Calculated properties

formula; space group; method; mean net atomic charge of Sr from Bader analysis [e]; mean net atomic charge of Ag from Bader analysis [e]; mean net atomic charge of In from Bader analysis [e]
SrAg3In; Imma; r²SCAN; 1.42; -0.49; 0.06